Simulation summary

formula; symmetry; case; functional; Sommerfeld constant [mJ/(mol K²)]
LaTi2Ga4; I4/mmm; -; PBEsol+DMFT; 17.612
NbWGe2Si2; C2/m; P = 10 GPa; PBEsol+DMFT; 3.702
ScZrRuFe; F-43m; -; PBEsol+DMFT; 8.256
Fe5SbAs3; Imm2; shear strain of +6.75% between the [001] and [100] directions; PBEsol+DMFT; 93.06